Computed values

With r2SCAN, we obtain for Ta₁₆AlC₈As₇ [P6̄m2] a net moment of 0.00 μB/formula unit.
Calculations on antiperovskite Ca3PbO [Pm-3m] with r2SCAN yield a net moment of 0.00 μB/formula unit.
Calculations on TiPtAu₂ [P4/mmm] with LAK (remark: doubtful: it relaxed to a cell whose proportions differ from the given one's by over 8%; another spin order may be lower) yield a net moment of 1.76 μB/formula unit.
With r2SCANh, we obtain for Ba8Zn7SnAs8F8 [I-4m2] a net moment of 0.00 μB/formula unit.
With r2SCAN, we obtain for double perovskite Y₂NiMnO₆ a net moment of 5.0 μB/formula unit.
With mBEEF, we obtain for Cd₂Fe₃Si [R3̄m] (remark: another spin order may be lower) a net moment of 7.32 μB/formula unit.
Calculations on CsKRhF₆ [P3m1] with PBEsol (remark: another spin order may be lower) yield a net moment of 1.00 μB/formula unit.
Calculations on PtAu₂Br₆ [P3̄1m] with rev-vdW-DF2 yield a net moment of 0.00 μB/formula unit.
With r2SCAN, we obtain for SrLaAl [P4̄m2] (remark: the magnetic order is undecided) a net moment of 0.30 μB/formula unit.
With r2SCAN, we obtain for Tl₃Au₅S₄ [R3̄m] a net moment of 0.00 μB/formula unit.
With HSEsol, we obtain for CsTaBr₆ [C2/c] a net moment of 0.00 μB/formula unit.
With r2SCAN, we obtain for BaPdAl [Pbcm] a net moment of 0.00 μB/formula unit.